The N_{O} defect in PbGe2O5 (space group No. 14) was studied in the study of a defect in DD-RSH-CAM (with r2SCAN's lattice and size correction), where its DD-RSH-CAM donor transition level below the conduction band minimum equals 4.47 eV, its EA − E_VBM of the defect (DD-RSH-CAM) equals 2.47 eV and its depth of the deepest CTL from the closest band edge (DD-RSH-CAM functional) equals 2.47 eV.